Q: What does PBEsol+DMFT give for Ca2Co2CSi [C2/m]?
A: The electronic heat capacity coefficient γ is 4.116 mJ/(mol K²).

Task: estimate the r²SCAN result for Ni1 P1 Ti1 [#11].
Answer: energy above hull 22 meV/atom, cohesive energy 5.35 eV/atom, states at Fermi level 0.74 per eV per atom, unenhanced Sommerfeld coefficient 5.22 mJ/(mol K²) and density 6.17 g/cm³

Q: What does r²SCAN give for Ba6 O18 Sc2 W3 [#166]?
A: The vibrational entropy (50 K) is 58 J/(mol K), the vibrational entropy (100 K) is 197 J/(mol K), the vibrational entropy (200 K) is 464 J/(mol K), the vibrational entropy (298 K) is 679 J/(mol K), the vibrational entropy (600 K) is 1122 J/(mol K) and the vibrational entropy (1000 K) is 1479 J/(mol K).

Task: estimate the r²SCAN result for Sc3CuAl3 [Imm2].
Answer: energy above hull 60 meV/atom, cohesive energy 4.25 eV/atom, states at Fermi level 0.66 per eV per atom, unenhanced Sommerfeld coefficient 10.92 mJ/(mol K²) and density 3.53 g/cm³

Task: estimate the r²SCAN result for Mg4GeSi [P4/mmm].
Answer: vibrational entropy (50 K) 7.8 J/(mol K), vibrational entropy (100 K) 40.2 J/(mol K), vibrational entropy (200 K) 109.8 J/(mol K), vibrational entropy (298 K) 161.4 J/(mol K), vibrational entropy (600 K) 261.0 J/(mol K) and vibrational entropy (1000 K) 336.6 J/(mol K)

Task: estimate the PET-OMAD-S (machine-learned potential) result for Be1 Hg1 S2 [#160].
Answer: lowest optical phonon at the zone centre (negative if imaginary) 61.15 cm⁻¹, mean linear thermal expansion coefficient at 300 K 6.841 10⁻⁶/K, thermal expansion coefficient across the c axis at 300 K 14.05 10⁻⁶/K, thermal expansion coefficient along the c axis at 300 K -7.577 10⁻⁶/K, mean Grüneisen parameter at 300 K 0.717 and heat capacity at constant pressure at 300 K 86.44 J/(mol K)

Q: What does r²SCAN give for Ca1 Cu1 Ga1 La1 [#216]?
A: The energy above hull is 70 meV/atom, the cohesive energy is 3.53 eV/atom, the states at Fermi level is 0.73 per eV per atom, the unenhanced Sommerfeld coefficient is 6.92 mJ/(mol K²) and the density is 5.28 g/cm³.

Task: estimate the r²SCAN result for Pt1 Rh1 Zn1 [#6].
Answer: energy above hull 83 meV/atom, cohesive energy 4.54 eV/atom, states at Fermi level 0.68 per eV per atom, unenhanced Sommerfeld coefficient 4.77 mJ/(mol K²), density 14.3 g/cm³ and formation energy with spin-orbit coupling -0.329 eV/atom